cesium zinc phosphate (CsZnPO$_4$) in Pna2$_1$ was studied in r²SCAN, where its electrons per atom (filled shells, Cs 5p) equals 6.0, its band centre from the valence band top (filled shells, Cs 5p) equals -6.16 eV, its electrons per atom (filled shells, Zn 3d) equals 9.9, its band centre from the valence band top (filled shells, Zn 3d) equals -3.86 eV, its electrons per atom (filled shells, P 3p) equals 1.1 and its band centre from the valence band top (filled shells, P 3p) equals -4.81 eV. Within r²SCAN, HfIn$_2$MgO$_6$ in R3 is found to have an electrons per atom (filled shells, In 5s) of 0.5, a band centre from the valence band top (filled shells, In 5s) of -4.54 eV, an electrons per atom (filled shells, In 5p) of 0.7, a band centre from the valence band top (filled shells, In 5p) of -2.81 eV, an electrons per atom (filled shells, Hf 5d) of 1.7 and a band centre from the valence band top (filled shells, Hf 5d) of -2.93 eV. Within r²SCAN, CoKC$_4$O$_4$ in C2/c is found to have an electrons per atom (filled shells, O 2p) of 4.5 and a band centre from the valence band top (filled shells, O 2p) of -6.16 eV. Within r²SCAN+rVV10, AcIn$_2$CsI$_6$ in R3 is found to have an electrons per atom (filled shells, Ac 5f) of 0.4, a band centre from the valence band top (filled shells, Ac 5f) of -2.12 eV, an electrons per atom (filled shells, I 5p) of 5.3 and a band centre from the valence band top (filled shells, I 5p) of -2.32 eV. SnPu$_3$Rb$_3$Se$_8$ in R$\bar{3}$m was studied in r²SCAN+rVV10, where its electrons per atom (filled shells, Rb 4p) equals 6.0, its band centre from the Fermi level (filled shells, Rb 4p) equals -11.42 eV, its electrons per atom (filled shells, Pu 6d) equals 2.0, its electrons per atom (filled shells, Pu 5f) equals 5.1, its band centre from the Fermi level (filled shells, Pu 5f) equals -1.11 eV and its electrons per atom (filled shells, Sn 5s) equals 1.4. Within r²SCAN, Nd3Si2O8Cl in Pnma is found to have an electrons per atom (filled shells, Nd 5d) of 1.2, a band centre from the valence band top (filled shells, Nd 5d) of -2.78 eV, an electrons per atom (filled shells, Si 3p) of 0.9, a band centre from the valence band top (filled shells, Si 3p) of -3.75 eV, an electrons per atom (filled shells, O 2p) of 5.0 and a band centre from the valence band top (filled shells, O 2p) of -2.16 eV. U$_3$ThCs$_3$Se$_8$ in R$\bar{3}$m was studied in r²SCAN+rVV10, where its electrons per atom (filled shells, U 5f) equals 3.1, its band centre from the Fermi level (filled shells, U 5f) equals -0.67 eV, its electrons per atom (filled shells, Se 4p) equals 4.7 and its band centre from the Fermi level (filled shells, Se 4p) equals -3.54 eV. C$_{13}$H$_{14}$Cl$_2$N$_2$Pb in P2$_1$/m was studied in r²SCAN+rVV10, where its electrons per atom (filled shells, N 2p) equals 3.6, its band centre from the valence band top (filled shells, N 2p) equals -4.17 eV, its electrons per atom (filled shells, H 1s) equals 0.7, its band centre from the valence band top (filled shells, H 1s) equals -5.48 eV, its electrons per atom (filled shells, Pb 6s) equals 2.0 and its band centre from the valence band top (filled shells, Pb 6s) equals -5.65 eV. Within r²SCAN+rVV10, PdLa$_5$Te$_2$ in Pbam is found to have an electrons per atom (filled shells, Te 5s) of 1.6, a band centre from the Fermi level (filled shells, Te 5s) of -12.27 eV, an electrons per atom (filled shells, Te 5p) of 4.3 and a band centre from the Fermi level (filled shells, Te 5p) of -4.12 eV. Bi$_2$Hf$_4$SbP in P$\bar{3}$m1 was studied in r²SCAN, where its electrons per atom (filled shells, Sb 5s) equals 1.4, its band centre from the Fermi level (filled shells, Sb 5s) equals -10.76 eV, its electrons per atom (filled shells, Sb 5p) equals 3.7, its band centre from the Fermi level (filled shells, Sb 5p) equals -4.07 eV, its electrons per atom (filled shells, P 3p) equals 3.7 and its band centre from the Fermi level (filled shells, P 3p) equals -4.50 eV. Ca2InGe2 in P4/mbm was studied in r²SCAN, where its electrons per atom (filled shells, Ge 4p) equals 3.4 and its band centre from the Fermi level (filled shells, Ge 4p) equals -2.38 eV. Within r²SCAN, Sc3FeAl3Si2 in P-62m is found to have an electrons per atom (filled shells, Si 3p) of 3.2 and a band centre from the Fermi level (filled shells, Si 3p) of -3.14 eV. Pd2PtAg5 in Immm was studied in r²SCAN, where its electrons per atom (filled shells, Pd 4d) equals 9.5, its band centre from the Fermi level (filled shells, Pd 4d) equals -2.18 eV, its electrons per atom (filled shells, Pt 5d) equals 9.2, its band centre from the Fermi level (filled shells, Pt 5d) equals -2.31 eV, its electrons per atom (filled shells, Ag 4d) equals 9.9 and its band centre from the Fermi level (filled shells, Ag 4d) equals -4.55 eV. Within r²SCAN, InCdAgF$_6$ in P4$_2$nm is found to have an electrons per atom (filled shells, In 5p) of 0.5, a band centre from the valence band top (filled shells, In 5p) of -4.89 eV, an electrons per atom (filled shells, F 2p) of 5.7 and a band centre from the valence band top (filled shells, F 2p) of -4.09 eV. FeCeSi$_2$ in P$\bar{1}$ was studied in r²SCAN, where its electrons per atom (filled shells, Ce 5d) equals 2.6, its band centre from the Fermi level (filled shells, Ce 5d) equals -2.81 eV, its electrons per atom (filled shells, Ce 4f) equals 1.0, its band centre from the Fermi level (filled shells, Ce 4f) equals -0.63 eV, its electrons per atom (filled shells, Fe 3d) equals 7.0 and its band centre from the Fermi level (filled shells, Fe 3d) equals -2.02 eV. YCsI$_4$ in C2/c was studied in r²SCAN+rVV10, where its electrons per atom (filled shells, Cs 5p) equals 6.0, its band centre from the valence band top (filled shells, Cs 5p) equals -7.39 eV, its electrons per atom (filled shells, Y 4d) equals 1.8, its electrons per atom (filled shells, I 5p) equals 5.4 and its band centre from the valence band top (filled shells, I 5p) equals -1.18 eV. Within r²SCAN, BaSrRuO4 in I4mm is found to have an electrons per atom (filled shells, Ba 5p) of 5.8, a band centre from the Fermi level (filled shells, Ba 5p) of -11.97 eV, an electrons per atom (filled shells, Ru 4d) of 5.9, a band centre from the Fermi level (filled shells, Ru 4d) of -3.89 eV, an electrons per atom (filled shells, O 2p) of 5.1 and a band centre from the Fermi level (filled shells, O 2p) of -3.69 eV. Within r²SCAN, AuIr$_4$La$_8$ in R$\bar{3}$m is found to have an electrons per atom (filled shells, Au 5d) of 9.6 and a band centre from the Fermi level (filled shells, Au 5d) of -5.16 eV. Al$_7$Co$_2$Mg$_3$ in C2/c was studied in r²SCAN, where its electrons per atom (filled shells, Co 3d) equals 8.2, its band centre from the Fermi level (filled shells, Co 3d) equals -1.86 eV, its electrons per atom (filled shells, Al 3p) equals 2.5 and its band centre from the Fermi level (filled shells, Al 3p) equals -3.53 eV. Within r²SCAN+rVV10, 2H-vanadium disulfide in P6$_3$/mmc is found to have an electrons per atom (filled shells, V 3d) of 3.8, a band centre from the valence band top (filled shells, V 3d) of -2.77 eV, an electrons per atom (filled shells, S 3p) of 4.4 and a band centre from the valence band top (filled shells, S 3p) of -3.39 eV. Ga$_2$InZn$_3$ in C2/m was studied in r²SCAN, where its electrons per atom (filled shells, Zn 3d) equals 10, its band centre from the Fermi level (filled shells, Zn 3d) equals -7.74 eV, its electrons per atom (filled shells, In 5s) equals 1.3, its band centre from the Fermi level (filled shells, In 5s) equals -4.95 eV, its electrons per atom (filled shells, In 5p) equals 2.1 and its band centre from the Fermi level (filled shells, In 5p) equals -4.52 eV. C$_{12}$H$_{16}$N$_2$O$_4$ in P2$_1$/c was studied in r²SCAN+rVV10, where its electrons per atom (filled shells, N 2p) equals 3.8 and its band centre from the valence band top (filled shells, N 2p) equals -4.92 eV. Cu$_2$Gd$_2$O$_2$TeS in P4mm was studied in r²SCAN, where its electrons per atom (filled shells, S 3p) equals 4.9 and its band centre from the valence band top (filled shells, S 3p) equals -4.47 eV. Ga$_8$AgCu$_2$ in C2/m was studied in r²SCAN, where its electrons per atom (filled shells, Cu 3d) equals 9.7, its band centre from the Fermi level (filled shells, Cu 3d) equals -3.89 eV, its electrons per atom (filled shells, Ag 4d) equals 9.8, its band centre from the Fermi level (filled shells, Ag 4d) equals -5.24 eV, its electrons per atom (filled shells, Ga 4s) equals 1.2 and its band centre from the Fermi level (filled shells, Ga 4s) equals -6.02 eV.